First-principles data

With r²SCAN+rVV10, we obtain for TlIn3S3 (space group Pnnm) a ΔEf of -0.63 eV atom⁻¹. Calculations on KAgHgCl4 (space group P21/m) with r²SCAN+rVV10 yield a ΔEf of -1.16 eV atom⁻¹. Calculations on C12H16NiO2S8 (space group P-1) with rVV10 yield a ΔEf of -0.16 eV atom⁻¹. With r²SCAN+rVV10, we obtain for SrCuSn2Se4 (space group Cmcm, #63) a ΔEf of -0.84 eV atom⁻¹. Calculations on Ti5Ir6Cu (space group Immm, #71) with DFT (r2SCAN) yield a ΔEf of -0.84 eV atom⁻¹. Calculations on Y9HgTaWMo4O32 (space group P2, #3) with DFT (PBEsol) yield a ΔEf of -2.87 eV atom⁻¹. With DFT (PBEsol), we obtain for Y6Bi5S (space group C2/m, #12) a ΔEf of -1.13 eV atom⁻¹. With DFT-LDA, we obtain for K2HgTe (space group Fm-3m, #225) a ΔEf of -0.76 eV atom⁻¹.